Simulation summary

LuCuS2 in R-3m | r2SCAN meta-GGA | unit-cell volume (hexagonal axes, Z = 3): 219.2 Å³
BiCe2Rb3Te6 in C2/m | r2SCAN+rVV10 | unit cell volume (24 atoms): 943.4 Å³
V2TiO4 in C2/m | r2SCAN+rVV10 | unit-cell volume: 142.5 Å³ | number of atoms in the cell: 14 | volume per atom: 10.18 Å³
Fe5Co in Cmmm | PET-OMat-S (machine-learned potential) | unit cell volume (Z = 2): 138.2 Å³ | volume per atom: 11.52 Å³
P5Cl3O10 in R3 | r2SCAN+D4 | unit cell volume (hexagonal axes): 1009 Å³ | number of atoms in the cell: 54
BeO in P42/mnm | HSE06 hybrid DFT | conventional cell volume: 56.56 Å³ | number of atoms in the cell: 8
MnPS3 (manganese thiophosphate) in C2/m | OFR2 | conventional cell volume (Z = 4): 413.0 Å³
Ga4Sb2AsP in P-42m | PET-OMat-S (machine-learned potential) | conventional cell volume: 208.5 Å³ | number of formula units Z: 1
Al2TaTi in P2/m | EAM (force field) | unit-cell volume (4 atoms): 70.05 Å³
SbO2 in I41/amd | PW91 | unit cell volume (12 atoms): 199.9 Å³
Mg4HgZnO6 in P-3m1 | r2SCAN meta-GGA | cell volume (12 atoms): 121.9 Å³
Ti4S5Te3 in P3m1 | DFT-LDA | cell volume (12 atoms): 247.9 Å³ | volume per atom: 20.66 Å³
TlNaCl4 in I41/a | r2SCAN meta-GGA | cell volume: 644.2 Å³ | number of formula units Z: 4 | volume per atom: 26.84 Å³
GaAl2Mn6MgAs3 in P-6m2 | PET-OMat-S (machine-learned potential) | unit cell volume (Z = 1): 186.6 Å³ | volume per atom: 14.35 Å³
Ti2CuSbO6 in Cm | r2SCAN+rVV10 | cell volume V (20 atoms): 260.8 Å³ | volume per atom: 13.04 Å³
Mg6AgSn in P4/mmm | GGA-PBEsol | conventional cell volume: 166.9 Å³ | number of atoms in the cell: 8